Calculated properties

Within r2SCAN+U+rVV10, Cs4Bi2MnCl12 (R-3m) is found to have a unit cell volume (hexagonal axes, Z = 3) of 1775 Å³ and a volume per atom of 31.14 Å³.
La₄CoNi₂ (C2/m) was studied in DFT-r2SCAN, where its unit cell volume (14 atoms) equals 363.7 Å³.